Computed values

Within r2SCAN+rVV10, Ti3VTe8 (R-3m) is found to have a net moment μ_net of the free-standing layer of 1.81 μB per formula unit, a layer thickness between outermost atomic planes of 3.46 angstrom, an interlayer spacing in the crystal of 6.93 angstrom and a shortest interlayer contact distance d_min of 4.09 angstrom.